Computed values

Q: What does r²SCAN with HSE06 band edges give for La vacancy in orthorhombic LaInO3 (Pnma) (remark: further charges may be stable)?
A: The zero-phonon line (ZPL) for electron capture at q = -2 is 2.65 eV, the E_rel (e⁻ capture at q = -2) is 0.96 eV, the mean phonon energy of the q → q − 1 electron-capture transition with q = -2 is 43 meV, the lower bound on the Huang–Rhys factor S for electron capture in charge state -2 is 22.3, the classical NMP barrier (e⁻ capture, initial charge state -2) is 0.75 eV and the free-to-bound emission peak (radiative electron capture, initial q = -2) is 1.69 eV.

Q: What does r²SCAN with HSE06 band edges give for sulfur at the fluorine position (S_{F}) in PbFCl-type strontium chlorofluoride?
A: The zero-phonon line (ZPL) for electron capture at q = 0 is 4.10 eV, the E_rel (e⁻ capture at q = 0) is 1.10 eV, the mean phonon energy of the q → q − 1 electron-capture transition with q = 0 is 29 meV, the lower bound on the Huang–Rhys factor S for electron capture in charge state 0 is 37.4, the classical NMP barrier (e⁻ capture, initial charge state 0) is 2.03 eV and the free-to-bound emission peak (radiative electron capture, initial q = 0) is 2.99 eV.

Q: What does r²SCAN with HSE06 band edges give for phosphorus at the silicon position (P_{Si}) in monoclinic As3SbSi2Zn2 (#5)?
A: The zero-phonon line for hole capture in charge state 0 is 0.98 eV, the structural relaxation energy after a defect of charge 0 captures a hole is 0.20 eV, the average phonon energy for hole capture in charge state 0 is 23 meV, the Huang–Rhys factor S (lower bound, hole capture, q = 0) is 8.7, the classical nonradiative hole-trapping barrier (defect charge 0 before capture) is 0.79 eV and the peak emission energy Eem for hole capture at charge 0 (if radiative) is 0.79 eV.

Task: estimate the r²SCAN+rVV10 with HSE06 band edges result for phosphorus at the silicon position (P_{Si}) in monoclinic Ac3IS8Si2 (#15) (remark: further charges may be stable).
Answer: zero-phonon line for hole capture in charge state -1 2.30 eV, structural relaxation energy after a defect of charge -1 captures a hole 1.22 eV, average phonon energy for hole capture in charge state -1 20 meV, Huang–Rhys factor S (lower bound, hole capture, q = -1) 61.6, classical nonradiative hole-trapping barrier (defect charge -1 before capture) 0.24 eV and peak emission energy Eem for hole capture at charge -1 (if radiative) 1.08 eV

Task: estimate the r²SCAN with HSE06 band edges result for C on N's site in Ca4SiN4 (P21/c) (site 4e at 0.4 0.53 0.6) (remark: further charges may be stable).
Answer: zero-phonon line for hole capture in charge state -1 1.70 eV, structural relaxation energy after a defect of charge -1 captures a hole 0.55 eV, average phonon energy for hole capture in charge state -1 61 meV, Huang–Rhys factor S (lower bound, hole capture, q = -1) 9.1, classical nonradiative hole-trapping barrier (defect charge -1 before capture) 0.61 eV and peak emission energy Eem for hole capture at charge -1 (if radiative) 1.15 eV

Q: What does r²SCAN+rVV10 with HSE06 band edges give for selenium at the phosphorus position (Se_{P}) in o-silicon phosphide (Wyckoff site 4a, x = 0, y = 0.0, z = 0.64) (remark: further charges may be stable)?
A: The zero-phonon line for hole capture in charge state -1 is 1.50 eV, the structural relaxation energy after a defect of charge -1 captures a hole is 0.85 eV, the average phonon energy for hole capture in charge state -1 is 17 meV, the Huang–Rhys factor S (lower bound, hole capture, q = -1) is 49.7, the classical nonradiative hole-trapping barrier (defect charge -1 before capture) is 0.13 eV and the peak emission energy Eem for hole capture at charge -1 (if radiative) is 0.65 eV.

Task: estimate the r²SCAN with HSE06 band edges result for nitrogen at the oxygen position (N_{O}) in orthorhombic MoO6W (#38) (4e (0.5, 0.24, 0.34)).
Answer: zero-phonon line (ZPL) for electron capture at q = 0 1.54 eV, E_rel (e⁻ capture at q = 0) 0.95 eV, mean phonon energy of the q → q − 1 electron-capture transition with q = 0 84 meV, lower bound on the Huang–Rhys factor S for electron capture in charge state 0 11.2 and classical NMP barrier (e⁻ capture, initial charge state 0) 0.09 eV

Q: What does r²SCAN with HSE06 band edges give for boron at the silicon position (B_{Si}) in rhombohedral BaSiF6 (barium fluorosilicate) (#166)?
A: The zero-phonon line (ZPL) for electron capture at q = 0 is 7.68 eV, the E_rel (e⁻ capture at q = 0) is 1.78 eV, the mean phonon energy of the q → q − 1 electron-capture transition with q = 0 is 53 meV, the lower bound on the Huang–Rhys factor S for electron capture in charge state 0 is 33.4, the classical NMP barrier (e⁻ capture, initial charge state 0) is 4.90 eV and the free-to-bound emission peak (radiative electron capture, initial q = 0) is 5.90 eV.

Q: What does r²SCAN with HSE06 band edges give for zirconium at the yttrium position (Zr_{Y}) in orthorhombic YOF (yttrium oxyfluoride) (#62) (remark: further charges may be stable)?
A: The zero-phonon line for hole capture in charge state 0 is 5.32 eV, the structural relaxation energy after a defect of charge 0 captures a hole is 1.25 eV, the average phonon energy for hole capture in charge state 0 is 65 meV, the Huang–Rhys factor S (lower bound, hole capture, q = 0) is 19.2, the classical nonradiative hole-trapping barrier (defect charge 0 before capture) is 3.31 eV and the peak emission energy Eem for hole capture at charge 0 (if radiative) is 4.07 eV.

Task: estimate the r²SCAN with HSE06 band edges result for a nitrogen vacancy defect (Vac_{N}) in monoclinic BeLiN (#14).
Answer: zero-phonon line (ZPL) for electron capture at q = +2 2.97 eV, E_rel (e⁻ capture at q = +2) 0.81 eV, mean phonon energy of the q → q − 1 electron-capture transition with q = +2 88 meV, lower bound on the Huang–Rhys factor S for electron capture in charge state +2 9.2, classical NMP barrier (e⁻ capture, initial charge state +2) 1.44 eV and free-to-bound emission peak (radiative electron capture, initial q = +2) 2.16 eV

Task: estimate the r²SCAN+rVV10 with HSE06 band edges result for manganese at the calcium position (Mn_{Ca}) in rhombohedral AsCa8I4P3 (#166) (Wyckoff position 18h (0.16, 0.84, 0.6)).
Answer: zero-phonon line (ZPL) for electron capture at q = +1 1.93 eV, E_rel (e⁻ capture at q = +1) 0.36 eV, mean phonon energy of the q → q − 1 electron-capture transition with q = +1 32 meV and free-to-bound emission peak (radiative electron capture, initial q = +1) 1.57 eV

Task: estimate the r²SCAN+rVV10 with HSE06 band edges result for Re on W's site in WMoSe4 (Cmm2).
Answer: zero-phonon line for hole capture in charge state 0 1.01 eV, structural relaxation energy after a defect of charge 0 captures a hole 0.21 eV, average phonon energy for hole capture in charge state 0 19 meV, Huang–Rhys factor S (lower bound, hole capture, q = 0) 11.1, classical nonradiative hole-trapping barrier (defect charge 0 before capture) 0.78 eV and peak emission energy Eem for hole capture at charge 0 (if radiative) 0.80 eV